| Formula | Space group | Case | Theory | Remark | Highest optical phonon frequency at Γ [1/cm] |
|---|---|---|---|---|---|
| KHg2InSe4 | I222 | +1.5% shear strain between [100] and [010] | r2SCAN | without LO-TO splitting | 241 |
| Ag2AuTlTiSe4 | P-42m | on the lattice of Ag2AuTlTiS4 | HSE06 | without LO-TO splitting | 330 |